crystal  symmetry  theory  result
orthorhombic MgRu3B4  Cmcm, orthorhombic  DFT-r2SCAN  mean Bader charge (Mg) 1.65 e; mean Bader charge (Ru) -0.30 e; mean Bader charge (B) -0.19 e
monoclinic KSbBr4  C2/c, monoclinic  r2SCAN+rVV10  mean Bader charge (K) 0.85 e; mean Bader charge (Sb) 1.43 e; mean Bader charge (Br) -0.57 e
monoclinic K2PaNpN4  P2/m, monoclinic  DFT-r2SCAN  mean Bader charge (K) 0.77 e; mean Bader charge (Pa) 2.49 e; mean Bader charge (Np) 2.22 e; mean Bader charge (N) -1.57 e
monoclinic MnPd8Cu2  C2/m, monoclinic  DFT-r2SCAN  mean Bader charge (Mn) 0.98 e; mean Bader charge (Pd) -0.19 e; mean Bader charge (Cu) 0.27 e
monoclinic C4H12I3O2S2Tl  C2/c, monoclinic  r2SCAN+rVV10  mean Bader charge (Tl) 1.02 e; mean Bader charge (H) 0.09 e; mean Bader charge (C) -0.21 e; mean Bader charge (O) -1.31 e; mean Bader charge (S) 1.22 e; mean Bader charge (I) -0.36 e
monoclinic Na2NiInO4  P2/m, monoclinic  r2SCAN+U  mean Bader charge (Na) 0.86 e; mean Bader charge (Ni) 1.40 e; mean Bader charge (In) 1.88 e; mean Bader charge (O) -1.25 e
orthorhombic Sr4PS2  Cmcm, orthorhombic  r2SCAN+rVV10  mean Bader charge (Sr) 1.39 e; mean Bader charge (P) -2.09 e; mean Bader charge (S) -1.57 e
tetragonal Rb2MnI2Cl4  I4/mmm, tetragonal  r2SCAN+U+rVV10  mean Bader charge (Rb) 0.88 e; mean Bader charge (Mn) 1.47 e; mean Bader charge (I) -0.32 e; mean Bader charge (Cl) -0.65 e
tetragonal Sr8P5I  I-4, tetragonal  r2SCAN+rVV10  mean Bader charge (Sr) 1.39 e; mean Bader charge (P) -2.05 e; mean Bader charge (I) -0.89 e
trigonal CsTlMo2O8  P-3m1, trigonal  DFT-r2SCAN  mean Bader charge (Cs) 0.92 e; mean Bader charge (Tl) 1.87 e; mean Bader charge (Mo) 2.72 e; mean Bader charge (O) -1.03 e
orthorhombic La2CuZn3  Pmm2, orthorhombic  DFT-r2SCAN  mean Bader charge (La) 1.35 e; mean Bader charge (Cu) -0.77 e; mean Bader charge (Zn) -0.64 e
trigonal ScMg4Zn7  P3m1, trigonal  DFT-r2SCAN  mean Bader charge (Sc) 1.45 e; mean Bader charge (Mg) 1.47 e; mean Bader charge (Zn) -1.05 e
monoclinic KAc(NH2)4  C2/c, monoclinic  DFT-r2SCAN  mean Bader charge (K) 0.84 e; mean Bader charge (Ac) 2.27 e; mean Bader charge (N) -1.40 e; mean Bader charge (H) 0.31 e
triclinic C2H7N9O3  P-1, triclinic  r2SCAN+rVV10  mean Bader charge (C) 1.10 e; mean Bader charge (H) 0.58 e; mean Bader charge (O) -0.88 e; mean Bader charge (N) -0.40 e
orthorhombic SrCaZnSbP  Cmc21, orthorhombic  r2SCAN+rVV10  mean Bader charge (Sr) 1.41 e; mean Bader charge (Ca) 1.45 e; mean Bader charge (Zn) 0.16 e; mean Bader charge (Sb) -1.31 e; mean Bader charge (P) -1.71 e
monoclinic NiInZrS3  P21/m, monoclinic  DFT-r2SCAN  mean Bader charge (Ni) 0.39 e; mean Bader charge (In) 0.78 e; mean Bader charge (Zr) 2.08 e; mean Bader charge (S) -1.08 e
TaNb14Ga  P4/mmm  DFT-r2SCAN  mean Bader charge (Ta) -0.12 e; mean Bader charge (Nb) 0.07 e; mean Bader charge (Ga) -0.88 e
CeGaO3  Pnma  r2SCAN+U  mean Bader charge (Ce) 2.15 e; mean Bader charge (Ga) 2.00 e; mean Bader charge (O) -1.38 e
LaZr2  Cmcm  DFT-r2SCAN  mean Bader charge (La) 0.40 e; mean Bader charge (Zr) -0.20 e
TbFe2Si2  I4/mmm  DFT-r2SCAN  mean Bader charge (Tb) 1.55 e; mean Bader charge (Fe) 0.05 e; mean Bader charge (Si) -0.83 e
monoclinic Th2CoSi2  C2/m, monoclinic  DFT-r2SCAN  mean Bader charge (Th) 1.51 e; mean Bader charge (Co) -0.88 e; mean Bader charge (Si) -1.07 e
orthorhombic Nd3NiGa10  Pmmm, orthorhombic  DFT-r2SCAN  mean Bader charge (Nd) 1.45 e; mean Bader charge (Ni) -0.58 e; mean Bader charge (Ga) -0.38 e
triclinic Na2Ni7O14  P-1, triclinic  r2SCAN+U  mean Bader charge (Na) 0.91 e; mean Bader charge (Ni) 1.51 e; mean Bader charge (O) -0.89 e
cubic Ca12Cu6Ga  Im-3, cubic  DFT-r2SCAN  mean Bader charge (Ca) 1.19 e; mean Bader charge (Cu) -1.70 e; mean Bader charge (Ga) -2.92 e
orthorhombic CdAs  Pbca, orthorhombic  DFT-r2SCAN  mean Bader charge (Cd) 0.54 e; mean Bader charge (As) -0.54 e
monoclinic Mn2Rh3Ir2  C2/m, monoclinic  DFT-r2SCAN  mean Bader charge (Mn) 0.90 e; mean Bader charge (Rh) -0.24 e; mean Bader charge (Ir) -0.53 e
tetragonal CePa8  I4/mmm, tetragonal  DFT-r2SCAN  mean Bader charge (Ce) 0.40 e; mean Bader charge (Pa) -0.05 e
orthorhombic PrRhC2  Amm2, orthorhombic  DFT-r2SCAN  mean Bader charge (Pr) 1.80 e; mean Bader charge (Rh) -0.23 e; mean Bader charge (C) -0.79 e
triclinic Cr3Ni2Rh6  P-1, triclinic  DFT-r2SCAN  mean Bader charge (Cr) 0.87 e; mean Bader charge (Ni) -0.07 e; mean Bader charge (Rh) -0.41 e
monoclinic BiNbNiSe3  P21/m, monoclinic  DFT-r2SCAN  mean Bader charge (Bi) 0.40 e; mean Bader charge (Ni) 0.18 e; mean Bader charge (Nb) 1.61 e; mean Bader charge (Se) -0.73 e
ScCuZn3  P21/m  DFT-r2SCAN  mean Bader charge (Sc) 1.53 e; mean Bader charge (Cu) -0.35 e; mean Bader charge (Zn) -0.39 e
monoclinic Sr2Zn2Ge  C2/m, monoclinic  DFT-r2SCAN  mean Bader charge (Sr) 1.33 e; mean Bader charge (Zn) -0.65 e; mean Bader charge (Ge) -1.37 e